## wurtzite zinc oxide (P6₃mc, no. 186), -2.25% biaxial strain in the (0001) plane
DFT-PBEsol results
lattice strain Δd/d_0 of the (0001) planes: 2.248 %

## hexagonal La2O2S (P-3m1), +1.6% biaxial strain in the (0001) plane
DFT-r2SCAN results
lattice strain Δd/d_0 of the (0001) planes: -1.370 %

## zinc germanium nitride (R3̄m, no. 166), -0.5% biaxial strain in the (0001) plane
DFT-PBEsol results
lattice strain Δd/d_0 of the (0001) planes: 0.225 %

## AlGa₂N₃ (P3m1, no. 156), +3% biaxial strain in the (0001) plane
DFT-PBEsol results
lattice strain Δd/d_0 of the (0001) planes: -1.214 %

## ScInN2 (P3m1), -1% biaxial strain in the (0001) plane
DFT-PBEsol results
lattice strain Δd/d_0 of the (0001) planes: 1.268 %

## ordered Sc₀.₅Al₀.₅N (P3m1, no. 156), +0.8% biaxial strain in the (0001) plane
DFT-PBEsol results
lattice strain Δd/d_0 of the (0001) planes: -1.323 %

## InNaSe₂ (R3̄m, no. 166), -1.2% biaxial strain in the (0001) plane
DFT-PBEsol results
lattice strain Δd/d_0 of the (0001) planes: 0.871 %

## 1T-SSeSn, +3% biaxial strain in the (0001) plane
PBE+D3(BJ) results
lattice strain Δd/d_0 of the (0001) planes: -3.409 %